First-principles data

Task: estimate the r2SCAN result for FeIr4V5 [#123].
Answer: electronic DOS at the Fermi energy 0.88 per eV per atom